Computed values

Calculations on CaCoOS [Cmc21] with SCAN+rVV10 yield a total magnetic moment of 0.00 μB per formula unit. Calculations on FePtNi2 [Cmmm] with LDA (VWN) (remark: another spin order may be lower) yield a total magnetic moment of 4.33 μB per formula unit. Calculations on tetragonal Cu2ZrF8 [I422, No. 97] with r²SCAN+D3(BJ)-ATM (remark: another spin order may be lower) yield a total magnetic moment of 2.00 μB per formula unit. With DFT (r2SCAN), we obtain for antifluorite potassium oxide a total magnetic moment of 0.00 μB per formula unit. With HSEsol, we obtain for Nb3Br8 [R-3m] (remark: in its own antiferromagnetic order) a total magnetic moment of 0.00 μB per formula unit. With DFT (r2SCAN), we obtain for orthorhombic V6WRu5 [Cmmm, No. 65] a total magnetic moment of 2.96 μB per formula unit. With DFT (r2SCAN), we obtain for monoclinic CaSn2Se4F2 [C2/m, No. 12] a total magnetic moment of 0.00 μB per formula unit. With DFT (r2SCAN), we obtain for monoclinic La4Ga6O15 [Cm, No. 8] a total magnetic moment of 0.00 μB per formula unit. Calculations on CuHfMoS4 [Imma] with hybrid DFT (HSE06) (remark: the magnetic order is undecided) yield a total magnetic moment of 0.00 μB per formula unit. Calculations on cubic ThPb3 [Pm-3m, No. 221] with DFT-PBE yield a total magnetic moment of 0.00 μB per formula unit. With B1WC, we obtain for cubic Ba2RuInO6 [Fm-3m, No. 225] (remark: not the ground state) a total magnetic moment of 3.0 μB per formula unit. With DFT-PBEsol, we obtain for MnAgIn2S4 [I-42m] (remark: another spin order may be lower) a total magnetic moment of 4.19 μB per formula unit.